Calculated properties

Task: estimate the r2SCAN with HSE06 band edges result for Zr on Y's site in YInO3 (space group P63cm) (site 2a at 0 0 0, in the growth that favours it most).
Answer: E_form at the VBM (q = +1) -2.55 eV and E_form at the VBM (q = 0) 0.98 eV

Q: What does r2SCAN with HSE06 band edges give for La(Sr) in ferroelectric strontium bismuth niobium oxide (growth conditions most conducive to defect formation) (remark: further charges may be stable)?
A: The E_form at the VBM (q = +1) is -2.88 eV.

Task: estimate the r2SCAN+rVV10 with HSE06 band edges result for Li on Hg's site in HgCd2SeS2 (space group Cmc21) (in the growth that favours it most) (remark: further charges may be stable).
Answer: E_form at the VBM (q = +1) 1.40 eV, E_form at the VBM (q = 0) 0.91 eV and E_form at the VBM (q = -1) 1.02 eV

Task: estimate the r2SCAN+rVV10 with HSE06 band edges result for Al(Mg) in Mg3Se2S (space group Cc, #9) (Wyckoff site 4a, (x, y, z) = (0.0, 0.24, 0.51), atomic chemical potentials minimizing the defect formation energy) (remark: further charges may be stable).
Answer: E_form at the VBM (q = +1) -2.39 eV and E_form at the VBM (q = -1) 5.02 eV

Task: estimate the r2SCAN+rVV10 with HSE06 band edges result for V(In) in BiInTeS2 (space group P2_1/m, #11) (growth conditions most conducive to defect formation) (remark: further charges may be stable).
Answer: E_form at the VBM (q = +3) -0.55 eV, E_form at the VBM (q = +2) 0.02 eV, E_form at the VBM (q = +1) 0.20 eV, E_form at the VBM (q = -1) 1.47 eV, E_form at the VBM (q = -2) 3.09 eV and E_form at the VBM (q = -3) 3.69 eV

Task: estimate the r2SCAN with HSE06 band edges result for V(Be) in LiBeN (space group P2_1/c, #14) (growth conditions most conducive to defect formation).
Answer: E_form at the VBM (q = +4) 1.90 eV, E_form at the VBM (q = +3) 1.77 eV, E_form at the VBM (q = 0) 3.86 eV, E_form at the VBM (q = -1) 5.28 eV and E_form at the VBM (q = -2) 7.42 eV

Q: What does r2SCAN with HSE06 band edges give for interstitial B in Mg3BN3 (space group P4/mmm) (in the growth that favours it most) (remark: further charges may be stable)?
A: The E_form at the VBM (q = +1) is 1.27 eV.

Q: What does r2SCAN with HSE06 band edges give for V(O) in barium metaniobate (BaNb2O6) (space group Pbam, #55) (4g position, fractional coordinates 0.09, 0.35, 0, growth environment where the defect forms most readily) (remark: further charges may be stable)?
A: The E_form at the VBM (q = +2) is -5.28 eV.

Task: estimate the r2SCAN with HSE06 band edges result for In(i) in AuInS (space group P2_1/c, #14) (growth conditions most conducive to defect formation).
Answer: E_form at the VBM (q = +1) 1.08 eV, E_form at the VBM (q = 0) 2.44 eV and E_form at the VBM (q = -1) 3.95 eV

Task: estimate the r2SCAN+rVV10 with HSE06 band edges result for V(As) in chalcopyrite cadmium tin diarsenide (growth conditions most conducive to defect formation) (remark: further charges may be stable).
Answer: E_form at the VBM (q = 0) 1.60 eV

Q: What does r2SCAN+rVV10 with HSE06 band edges give for C(O) in germanous oxide (GeO) (space group Pca2_1, #29) (growth conditions most conducive to defect formation) (remark: further charges may be stable)?
A: The E_form at the VBM (q = -1) is 4.25 eV and the E_form at the VBM (q = -2) is 5.62 eV.

Task: estimate the r2SCAN+rVV10 with HSE06 band edges result for Te(Br) in Nb3SBr7 (space group P3m1, #156) (defect at 3d (0.83, 0.17, 0.73), synthesis conditions under which it forms most readily).
Answer: E_form at the VBM (q = +1) 0.49 eV, E_form at the VBM (q = 0) 0.64 eV and E_form at the VBM (q = -1) 1.64 eV